CsIr2Si2 in Fddd
functional: r2SCAN meta-GGA
total spin moment: 0.00 μB/formula unit

FeMn2 in I4/mmm
functional: r2SCAN meta-GGA
total spin moment: 0.00 μB/formula unit

CaNb2O6 in Pbcn
functional: HSE06 hybrid DFT
total spin moment: 0.00 μB/formula unit

LiRuO3 in P21/c
functional: r2SCAN meta-GGA
remark: doubtful; another spin order may be lower
total spin moment: 1.00 μB/formula unit